First-principles data

formula  symmetry  functional  interband ε$_2$ averaged over 800–2500 nm
Pd$_8$P  I4/mmm  DFT-r2SCAN  65
La3Rh2Pt2Ge4  Immm  DFT-r2SCAN  30
Hf5GaSn3  P63/mcm  DFT-r2SCAN  25
Pd5PtGa2  Pbam  DFT-r2SCAN  27
Ag$_2$CuSbTe$_4$  I$\bar{4}$2m  r²SCAN+rVV10  9.6
Ba$_3$Tl$_4$Sb$_4$  Immm  r²SCAN+rVV10  18
Hf$_2$PtAu$_6$  C2/m  DFT-r2SCAN  30
Pt$_2$Ag$_5$Au$_4$  P2/m  DFT-r2SCAN  34